Calculated properties

## ZrNbO4F (P222_1)
DFT (r2SCAN) results
max. thickness-shear k²: 0.1 %
maximum effective transverse piezoelectric stress constant of a clamped thin film: 0.11 C/m²
energy harvesting figure of merit in the optimum orientation: 0.09 GPa

## film of Sb(0001) on Ga2O3(010) (β-gallia structure)
r²SCAN+rVV10 results
interlayer distance at the interface: 2.16 Å

## Cd3Hg2SeTe4 (I-4m2)
DFT (r2SCAN) results
lowest Γ-point phonon frequency excluding acoustic modes (imaginary reported as negative): 19.17 cm^-1

## NaAlSn2O6 (R3)
DFT-PBEsol results
static relative permittivity: 11.0

## Sn4SSe2Te (P2/m), on the lattice of Pb4SSe2Te
DFT (r2SCAN) results
average nearest-neighbor distance ⟨d_NN⟩: 3.074 Å
average distance from the Sn site to its 6 nearest neighbors: 3.113 Å

## Z-phase TaCrN (P4/nmm)
HISS+SOC results
V/N: 10.8 A^3/atom

## NaLiNb2Se4 (P-3m1), at 600 K
DFT (r2SCAN) results
a-axis κ_ph within one 100 nm crystallite: 4.2 W m⁻¹ K⁻¹
phonon thermal conductivity in the b direction inside one 100 nm grain: 4.2 W m⁻¹ K⁻¹
intragrain lattice thermal conductivity along c for a grain size of 100 nm: 0.92 W m⁻¹ K⁻¹

## Rh2Cm2O7 (Fd-3m)
hybrid DFT (HSE06) results
calculated single-spin-channel band gap: 3.16 eV